Within HSE06 with spin–orbit coupling, hole carriers in triclinic Bi3TaO7 in P-1 is found to have a Seebeck coefficient at 900 K (doping 1e+18 per cm³) of 735 μV/K, a Seebeck coefficient at 900 K (doping 1e+19 per cm³) of 537 μV/K, a Seebeck coefficient at 900 K (doping 1e+20 per cm³) of 339 μV/K and a Seebeck coefficient at 900 K (doping 1e+21 per cm³) of 145 μV/K.
Within r2SCAN+U, BaLaMnNbO6 in P1 is found to have a quadrupole coupling size (La) of 55.3 MHz, a highest NQR line (La) of 11.7 MHz, a field gradient Vzz (Mn) of -0.87 ×10²¹ V/m², a field gradient's asymmetry (Mn) of 0.23, a quadrupole coupling size (Mn) of 6.98 MHz and a highest NQR line (Mn) of 2.07 MHz.
orthorhombic ZrSi2C3 in Imm2 was studied in PET-OMat-S (machine-learned potential), where its lowest optical phonon at the zone centre (negative if imaginary) equals 181.1 cm⁻¹.
Within DFT (PBEsol), a neutral Pb antisite on the Sn site (Pb_Sn) (next to 6 S) in monoclinic Pb3SnS3Se in Cm (48-atom simulation cell) is found to have a calculated gap between filled and empty levels of 0.100 eV.
TaNiRhIr in Pmmm was studied in r2SCAN meta-GGA, where its bulk modulus equals 285 GPa.
the (10-1) monoclinic Fe2O(SO4)2 surface in C2/m (top layer O, then FeO2) was studied in r2SCAN+U, where its outer atoms move out from slab middle (O) equals -0.35 Å.
Within r2SCAN meta-GGA, rhombohedral Ga6AlP6As in R3m (under 2 GPa) is found to have a volume of 20.2 Å³ per atom.
Within r2SCAN meta-GGA, cubic TiRhAs in F-43m is found to have a distance to the next valence band of 0.00 eV.
Mo2C8O2NCl4 in Amm2 (wavelength: 633, thickness: 10) was studied in r2SCAN meta-GGA, where its least plasma energy over polarisations equals 0.18 eV, its ratio of the second-greatest to the greatest of the three principal plasma energies equals 0.42, its width of the clear window above the lowest plasmon equals 0.50 eV, its reflectance at 633 nm equals 37 %, its plasmonic quality −ε1/ε2 at 633 nm equals 0.00 and its lightness L* equals 63.
Within HSE06 with spin–orbit coupling, electrons in Ca2YBiO6 in R3 is found to have a Seebeck coefficient at 600 K (doping 1e+18 per cm³) of -582 μV/K, a Seebeck coefficient at 600 K (doping 1e+19 per cm³) of -387 μV/K, a Seebeck coefficient at 600 K (doping 1e+20 per cm³) of -218 μV/K and a Seebeck coefficient at 600 K (doping 1e+21 per cm³) of -112 μV/K.
tetragonal Fr2HgF4 in I4/mmm was studied in r2SCAN meta-GGA, where its electron mass (in the ab plane) equals 0.53 m_e and its electron mass (along c) equals 0.54 m_e.
Within r2SCAN+rVV10, monoclinic CsPdS in C2/m is found to have a field gradient Vzz (Cs) of -5.25 ×10²¹ V/m², a field gradient's asymmetry (Cs) of 0.71, a quadrupole coupling size (Cs) of 0.435 MHz, a highest NQR line (Cs) of 0.088 MHz, a field gradient Vzz (S) of -12.5 ×10²¹ V/m² and a field gradient's asymmetry (S) of 0.11.
Within r2SCAN meta-GGA, the (100) surface of GdAg2In in Fm-3m (ending in half a plane of Ag over GdIn) is found to have an outer atoms move out from slab middle (Ag) of -0.21 Å.
Within r2SCAN+U, tetragonal Zn2CoO4 in P4_122 is found to have a mean Bader charge (Zn) of 1.36 e, a mean Bader charge (Co) of 1.69 e and a mean Bader charge (O) of -1.10 e.
orthorhombic ScSbTe3 in Pnma (T = 600 K) was studied in r2SCAN+rVV10, where its cubic forces at classical thermal displacements percent of harmonic equals 29, its four phonon percent of heat carrying phonons scattering equals 21 and its tunnelling percent of conductivity equals 18.
hexagonal BaIr4Ga6 in P-6m2 was studied in r2SCAN meta-GGA, where its states at Fermi level with spin-orbit coupling equals 0.38 per eV per atom.
Within r2SCAN+rVV10, monoclinic K2PbUTe4 in P2/m is found to have an electron effective mass of 6.90 electron masses.
TmBi2O4Br in P4/mmm (at 300 K) was studied in r2SCAN meta-GGA, where its lattice thermal conductivity (a) equals 8.9 W/(m K), its lattice thermal conductivity (b) equals 8.9 W/(m K) and its lattice thermal conductivity (c) equals 1.4 W/(m K).
Within r2SCAN meta-GGA, Ca3Pd8Zn in R3m is found to have an interband ε2 (0.5 eV) of 76, an interband ε2 (0.75 eV) of 52, an interband ε2 (1 eV) of 39, an interband ε2 (1.25 eV) of 39, an interband ε2 (1.5 eV) of 27 and an interband ε2 (2 eV) of 15.
triclinic Al2SSeTe in P1 (P1 atomic arrangement with 62% mixed pairs) was studied in DFT (PBEsol) (remark: doubtful: it relaxed to a cell whose proportions differ from the given one's by over 8%), where its bulk modulus equals 29 GPa.
Within r2SCAN+rVV10, tetragonal Tl2BeSnS4 in I-4 is found to have an electron effective mass of 1.20 electron masses.
Within HSE06 hybrid DFT, trigonal LiAgTc2O8 in P-3m1 is found to have a calculated least direct gap of 3.57 eV and a calculated band gap with spin-orbit coupling of 3.50 eV.
Within r2SCAN+D3(BJ), tetragonal K2CdGeSe4 in I-42m is found to have a lowest optical phonon at the zone centre (negative if imaginary) of 60.13 cm⁻¹, a mean electronic relative permittivity of 5.234, a long-wavelength refractive index (mean over directions) of 2.288 and a birefringence (extraordinary less ordinary index) of 0.323.
Within r2SCAN meta-GGA, Co8Al7 in P4/m is found to have a bulk modulus of 183 GPa.
Within r2SCAN meta-GGA, orthorhombic Pd2RhS2 in Ibam is found to have an electrons per atom (filled shells, Pd 4d) of 9.2, a band centre from the Fermi level (filled shells, Pd 4d) of -3.02 eV, an electrons per atom (filled shells, Rh 4d) of 8.1, a band centre from the Fermi level (filled shells, Rh 4d) of -3.66 eV, an electrons per atom (filled shells, S 3p) of 4.3 and a band centre from the Fermi level (filled shells, S 3p) of -5.50 eV.
Within r2SCAN meta-GGA, a neutral vacant N site (Va_N) in orthorhombic MgZr2N3 in Pnma (N-rich conditions) is found to have a formation energy of 3.96 eV.
Within r2SCAN with HSE06 band edges, a Sr antisite on the Zn site (Sr_Zn) in monoclinic Sr9Cu2Zn4O14 in C2/m (atomic position 4i: 0.4, 0, 0.46) is found to have a zero phonon line (electron capture at charge +1) of 2.87 eV, a relaxation energy (electron capture at charge +1) of 0.79 eV, a mean phonon energy (electron capture at charge +1) of 53 meV, a lower bound on the Huang Rhys factor (electron capture at charge +1) of 14.9, a classical barrier to nonradiative capture (electron capture at charge +1) of 1.38 eV and an emission peak if radiative (electron capture at charge +1) of 2.08 eV.
tetragonal ordered MgS0.8Te0.2 in I-4m2 was studied in TM, where its electron effective mass equals 0.31 electron masses.
orthorhombic Ir6Zn3ZrAl2 in Immm (under biaxial strain of -0.75% in the (100) plane) was studied in OFR2, where its density of states within about 0.4 eV of the Fermi level equals 0.236 states/eV per atom.
Within r2SCAN with HSE06 band edges, N on O's site in BaSi6ON8 in Imm2 is found to have a unpaired electrons (charge 0) of 1 and a unpaired electrons (charge -1) of 0.00.
orthorhombic La2IrZn in Amm2 was studied in r2SCAN meta-GGA, where its resistivity times mean free path along worst axis equals 22.8 ×10⁻¹⁶ Ω m².
Within r2SCAN+rVV10, hexagonal TbBr3 (terbium tribromide) in P6_3/mmc is found to have an electron density of states mass of 0.89 m_e, an effective density of conduction states at 300 K of 2.1e+19 per cm³, a distance to the next conduction band of 0.34 eV, a hole mass of 1.3 m_e, a hole density of states mass of 2.0 m_e and an effective density of valence states at 300 K of 7.2e+19 per cm³.